First-principles data

Q: What does r²SCAN give for AlCsH4 [Pnma, no. 62]?
A: The B0 is 10 GPa.

Task: estimate the r²SCAN result for Ba3Sr6Zn [P-3m1].
Answer: B0 11 GPa